Pt-Zn-Sn compound PtZn₂Sn (P6₃/mmc) by PBEsol -> conventional cell volume (Z = 2) 139.0 Å³, volume per atom 17.37 Å³
Hg-In compound Hg₇In (Fm3̄m) by PBEsol -> volume of the conventional unit cell 755.9 Å³, number of formula units Z 4
Ni-Zn compound NiZn₈ (I4/mmm) by r2SCAN -> unit cell volume 240.0 Å³, number of atoms in the cell 18, volume per atom 13.33 Å³
sodium lanthanum bismuth telluride Na₂LaBiTe₄ (P2/m) by r2SCAN -> unit cell volume (Z = 1) 272.1 Å³
MgSiAsP (I2₁2₁2₁) by optB88-vdW -> unit cell volume 359.7 Å³, number of formula units Z 4, volume per atom 22.48 Å³
Co-Al-Cd compound Co₂Al₁₃Cd (Amm2) by PET-OMat-S (machine-learned potential) (remark: doubtful: it relaxed to a cell whose proportions differ from the given one's by over 8%) -> conventional cell volume (32 atoms) 522.9 Å³, volume per atom 16.34 Å³
cubic perovskite SrFeO3 (Pm-3m) by HSE12 -> unit cell volume (Z = 1) 56.18 Å³, volume per atom 11.24 Å³
SnBrCl (R3̄) by r²SCAN+rVV10 -> unit-cell volume (hexagonal axes, 54 atoms) 2108 Å³
Al₃₂C₁₆TeSe₇S₈ (I4̄) by r²SCANh -> unit cell volume 2033 Å³, number of formula units Z 2
Ta-Ni-Zn compound Ta₃Ni₂Zn (Fd3̄m) by PBE -> volume of the conventional unit cell 1429 Å³, number of formula units Z 16, volume per atom 14.89 Å³
InAgOS (P3m1) by PBEsol -> conventional cell volume 76.73 Å³, number of atoms in the cell 4
In7AlN4P4 (P3m1) by PBEsol -> unit cell volume 311.8 Å³, number of formula units Z 1
Tb₂CF₂ (P3̄m1) by r²SCAN+D4 -> volume of the unit cell 73.95 Å³, number of formula units Z 1, volume per atom 14.79 Å³
C₁₀H₈Ag₃ClN₂O₄S₂ (C2/c) by r²SCAN+rVV10 -> unit-cell volume (Z = 4) 1416 Å³
Sc-Ni-Al compound ScNiAl₂ (Cmcm) by BEEF-vdW -> volume of the conventional unit cell (16 atoms) 256.6 Å³
cesium platinum arsenide Cs₂PtAs₂ (Cmcm) by r2SCAN -> unit cell volume (20 atoms) 689.4 Å³
L12 TaRh3 (Pm-3m) by MS1 -> unit cell volume 57.15 Å³, number of formula units Z 1, volume per atom 14.29 Å³
TiZrAs₂Te₂ (Imm2) by r2SCAN -> cell volume (12 atoms) 260.4 Å³
cobalt boride Co₃B (Pnma) by r2SCAN -> unit cell volume 147.8 Å³, number of formula units Z 4
Hf-Nb-Ga compound Hf₂NbGa (Cmcm) by HISS -> unit cell volume 305.0 Å³, number of formula units Z 4
In2Al8N8SbAs (P-4) by HSE06 -> unit cell volume (20 atoms) 271.3 Å³, volume per atom 13.57 Å³
GeMo₂N₄ (Pmn2₁) by r2SCAN -> volume of the conventional unit cell 151.3 Å³, number of formula units Z 2
Nb-Ir-Cu compound NbIr₂Cu (I4/mmm) by r2SCAN -> conventional cell volume 115.7 Å³, number of atoms in the cell 8, volume per atom 14.46 Å³
Hf3C2N (Immm) by PET-OMAD-S (machine-learned potential) -> unit cell volume (12 atoms) 143.4 Å³
lutetium iridium carbide LuIrC (P4/mmm) by r²SCAN+rVV10 -> cell volume 46.14 Å³, number of atoms in the cell 3
Nb2Mo3Se10 (Cm) by r²SCAN+D3(BJ) -> unit cell volume (30 atoms) 628.3 Å³
CdInGaSe2Te2 (C2) by optB88-vdW -> unit cell volume 442.0 Å³, number of formula units Z 2, volume per atom 31.57 Å³
PdPtSbPb (P3m1) by PET-OMAD-S (machine-learned potential) -> conventional cell volume (Z = 1) 83.94 Å³, volume per atom 20.99 Å³
RuTa₂CN₂ (Cm) by PBE -> volume of the conventional unit cell 140.0 Å³, number of formula units Z 2
F (Fmmm) by HSE06+D3 -> unit-cell volume 127.6 Å³, number of atoms in the cell 8
TiHfSiGeO₈ (Imm2) by PBEsol -> cell volume 240.4 Å³, number of formula units Z 2
lead titanium oxide PbTi₃O₇ (P2₁/m) by r2SCAN -> volume of the conventional unit cell 267.7 Å³, number of formula units Z 2